Computed values

According to WC, cubic TiCu$_{7}$ (space group Fm-3m, #225) has a total spin moment of 0.70 μB per formula unit.